Computed values

Calculations on C6HfSi4Zr [Cm] with DFT (PBEsol) yield a volume of the unit cell of 289.0 Å³ and a number of formula units Z of 2.
Calculations on MoN2Nb [P-3m1] with DFT (PBEsol) yield a volume of the unit cell (4 atoms) of 40.72 Å³.
Calculations on AlAs6Ga4In [P3m1] with PET-OMat-S (machine-learned potential) yield a volume of the unit cell of 296.6 Å³ and a number of formula units Z of 1.
With DFT (r2SCAN), we obtain for CoErSi2 [Cmcm] a volume of the unit cell (Z = 4) of 251.7 Å³.
With DFT (LDA), we obtain for CdPbSeTe [P3m1] a volume of the unit cell of 136.6 Å³ and a number of formula units Z of 1.
Calculations on C3Fe3HfRu6Ti2 [C2/m] with DFT (r2SCAN) yield a volume of the unit cell (Z = 2) of 366.3 Å³ and a volume per atom of 12.21 Å³.
Calculations on Sm2O2Se [P-3m1] with DFT (r2SCAN) yield a volume of the unit cell of 93.10 Å³ and a number of formula units Z of 1.
Calculations on TiV5Cr2 [I4/mmm] with r²SCAN+rVV10 (remark: doubtful: a missing or small moment may come from starting with too little spin, or none) yield a volume of the unit cell of 207.8 Å³, a number of atoms in the cell of 16 and a volume per atom of 12.99 Å³.
Calculations on ScNb2Si2 [P4/mbm] with optB88-vdW yield a volume of the unit cell (10 atoms) of 166.4 Å³ and a volume per atom of 16.64 Å³.
With SevenNet-l3i5 (machine-learned potential), we obtain for As2BaCuIr [I-4m2] a volume of the unit cell of 215.0 Å³ and a number of formula units Z of 2.
Calculations on HfO4Sn [Cmmm] with DFT (PBEsol) yield a volume of the unit cell (12 atoms) of 147.7 Å³ and a volume per atom of 12.31 Å³.
Calculations on Ac3BiSe3 [R3c] with r²SCAN+rVV10 yield a volume of the unit cell (hexagonal axes) of 1318 Å³ and a number of atoms in the cell of 42.
Calculations on NiSi [P6_3/mmc] with DFT (PBE) yield a volume of the unit cell (4 atoms) of 61.95 Å³.
Calculations on Br6NbV [I4/mmm] with BLYP yield a volume of the unit cell of 590.3 Å³, a number of atoms in the cell of 16 and a volume per atom of 36.89 Å³.
With PBE+D3(BJ), we obtain for S5SeW3 [Cm] a volume of the unit cell of 320.3 Å³, a number of formula units Z of 2 and a volume per atom of 17.80 Å³.
Calculations on Hg3AsS4Br [P63mc] with DFT (r2SCAN) yield a volume of the unit cell (18 atoms) of 469.6 Å³ and a volume per atom of 26.09 Å³.
With DFT (r2SCAN), we obtain for ordered Ge0.25Si0.75 [R3m] a volume of the unit cell (hexagonal axes, 12 atoms) of 248.7 Å³.
With PET-OMAD-S+D3(BJ) (machine-learned potential), we obtain for HfS2Se2Sn [Pm] a volume of the unit cell of 133.1 Å³, a number of formula units Z of 1 and a volume per atom of 22.19 Å³.
Calculations on AlC2InLa6 [Fm-3m] with SevenNet-0 (machine-learned potential) yield a volume of the unit cell of 1142 Å³ and a number of formula units Z of 4.
Calculations on Al8Cu4U [I4/mmm] with DFT (r2SCAN) yield a volume of the unit cell (26 atoms) of 392.1 Å³.
With DFT (r2SCAN), we obtain for AlPd2Pt [I4/mcm] a volume of the unit cell (Z = 4) of 233.0 Å³ and a volume per atom of 14.56 Å³.
Calculations on BrCs [P6_3/mmc] with DFT (r2SCAN) yield a volume of the unit cell of 243.7 Å³ and a number of formula units Z of 2.
Calculations on C2Mo4PZn [P-6m2] with DFT (PBEsol) yield a volume of the unit cell (8 atoms) of 101.4 Å³.
With DFT (r2SCAN), we obtain for Ca2N2Sr [P-3m1] a volume of the unit cell of 92.25 Å³, a number of formula units Z of 1 and a volume per atom of 18.45 Å³.
Calculations on AcCu8In7O16 [Cmcm] with hybrid DFT (HSE06) yield a volume of the unit cell (128 atoms) of 1842 Å³.
Calculations on PbVZr [I4/mmm] with PET-MAD-S 1.6 (machine-learned potential) yield a volume of the unit cell (12 atoms) of 248.1 Å³.
Calculations on CuPdRhTi [Pmmm] with r²SCAN+D3(BJ)-ATM yield a volume of the unit cell (Z = 1) of 54.38 Å³ and a volume per atom of 13.60 Å³.
Calculations on Ge3LuNi2 [I4/mmm] with DFT (r2SCAN) yield a volume of the unit cell of 382.1 Å³ and a number of atoms in the cell of 24.
With DFT (PBE), we obtain for rocksalt SrTe a volume of the unit cell of 305.7 Å³, a number of formula units Z of 4 and a volume per atom of 38.22 Å³.
With DFT (r2SCAN), we obtain for Au2Ba4O8ThY2 [C2/m] a volume of the unit cell (Z = 2) of 690.2 Å³.
With non-SCC DFTB (tight binding), we obtain for SiO2 [P6522] a volume of the unit cell (Z = 6) of 310.1 Å³.
Calculations on Al2CdIn2MgS8 [Imm2] with DFT (r2SCAN) yield a volume of the unit cell of 587.5 Å³, a number of formula units Z of 2 and a volume per atom of 20.98 Å³.